| crystal | case | functional | remark | (+2/+4) defect level above the top of the valence band [eV] | (+2/+4) defect level below the bottom of the conduction band [eV] | (0/+2) defect level above the top of the valence band [eV] | (0/+2) defect level below the bottom of the conduction band [eV] |
|---|---|---|---|---|---|---|---|
| antipolar orthorhombic HfO<sub>2</sub> | oxygen-site sulfur, 8c position, (x, y, z) = (0.13, 0.71, 0.37) | HSE06 | further charges may be stable | 1.40 | 4.57 | 2.00 | 3.97 |